Computed values

* tetragonal Fe3 Mn1 Te4 (P-42m): HSE06 hybrid DFT (remark: doubtful) unit cell volume (Z = 1) 239.4 Å³
* delta-molybdenum mononitride (P63mc): OFR2 unit cell volume 159.9 Å³, number of atoms in the cell 16
* tetragonal Mo1 Ni1 P2 Sr1 (I-4m2): PET-OMat-S (machine-learned potential) unit cell volume (10 atoms) 185.2 Å³, volume per atom 18.52 Å³
* rhombohedral Bi1 Li7 O6 (R3m): r2SCAN meta-GGA unit cell volume (hexagonal axes) 446.0 Å³, number of formula units Z 3
* β-MgPd3: PET-OMat-S (machine-learned potential) unit cell volume (Z = 1) 62.48 Å³
* tetragonal Be1 Mg1 Te4 Zn2 (I-4): r²SCAN+rVV10 unit cell volume (16 atoms) 445.1 Å³
* tetragonal F8 Mn2 Zr1 (I-4): r²SCAN+U unit cell volume (22 atoms) 271.3 Å³
* trigonal Si4C4HCl (P3m1): r2SCAN meta-GGA unit cell volume 114.1 Å³, number of atoms in the cell 10
* monoclinic scandium orthoaluminate (P21/m): DFT-LDA unit cell volume (10 atoms) 114.5 Å³
* rhombohedral bismuth orthoborate (R3m): HSE06+D3 unit cell volume (hexagonal axes, Z = 3) 180.4 Å³
* monoclinic Al3 As4 Ga3 P2 (Cm): GGA-PBEsol unit cell volume 526.2 Å³, number of atoms in the cell 24
* LaRh (Cmcm): r2SCAN meta-GGA unit cell volume (8 atoms) 188.8 Å³, volume per atom 23.60 Å³
* rhombohedral Au1 Ba2 I1 O2 (R-3m): HSE06 hybrid DFT unit cell volume (hexagonal axes) 518.9 Å³, number of atoms in the cell 18
* tetragonal B2 N1 Ni2 Sr1 (I4/mmm): GGA-PBEsol unit cell volume 131.8 Å³, number of formula units Z 2, volume per atom 10.98 Å³
* Ga3Sn (Pm-3m): HISS unit cell volume 84.23 Å³, number of formula units Z 1
* trigonal Cs3 O8 Sc1 Ta2 (P-3m1): r2SCAN meta-GGA unit cell volume 273.4 Å³, number of formula units Z 1, volume per atom 19.53 Å³
* α-Fe2O3 (R-3c): r²SCAN+U unit cell volume (hexagonal axes, 30 atoms) 304.2 Å³
* trigonal Cd2 Hg1 Se1 Te2 (P3m1): GGA-PBEsol unit cell volume (6 atoms) 194.1 Å³
* tetragonal Cu2 Hf1 S4 Zn1 (P-42m): vdW-DF3-opt2 unit cell volume 157.0 Å³, number of formula units Z 1
* rhombohedral Mg4 S1 Se4 Zn1 (R3m): GGA-PBEsol unit cell volume (hexagonal axes, 30 atoms) 738.7 Å³, volume per atom 24.62 Å³
* monoclinic Pb1 S1 Se1 Sn1 (P2/m): r2SCAN meta-GGA unit cell volume 216.2 Å³, number of atoms in the cell 8
* hexagonal Cd3 Pt2 Sr1 (P6/mmm): SevenNet-l3i5 (machine-learned potential) unit cell volume 137.8 Å³, number of atoms in the cell 6
* trigonal Br6 Cr1 Li1 Rb2 (P-3m1): r²SCAN+rVV10 unit cell volume (10 atoms) 289.1 Å³
* hexagonal B7 N7 S8 W4 (P-6): r2SCAN meta-GGA unit cell volume (Z = 1) 379.9 Å³, volume per atom 14.61 Å³
* rhombohedral Lu1 Na1 Se2 (R-3m): r²SCAN+rVV10 unit cell volume (hexagonal axes) 289.2 Å³, number of formula units Z 3
* rhombohedral Na1 O12 P3 Sn4 (R3c): r2SCAN meta-GGA unit cell volume (hexagonal axes) 1962 Å³, number of formula units Z 6, volume per atom 16.35 Å³
* orthorhombic Al1 B4 Sc1 (Pmmm): r2SCAN meta-GGA unit cell volume 55.17 Å³, number of atoms in the cell 6
* tetragonal Al1 Cr1 F6 Na1 (P42nm): r²SCAN+U unit cell volume (18 atoms) 210.8 Å³
* Mg2Zn (Cmcm): r2SCAN meta-GGA unit cell volume (Z = 4) 228.7 Å³
* CuF (F-43m): r²SCAN+D4 unit cell volume 108.1 Å³, number of atoms in the cell 8
* orthorhombic Au3 H2 Pt1 (Cmcm): r²SCAN+D4 unit cell volume 313.7 Å³, number of atoms in the cell 24
* GdFe3(BO3)4 (R32): revPBE unit cell volume (hexagonal axes, Z = 3) 633.0 Å³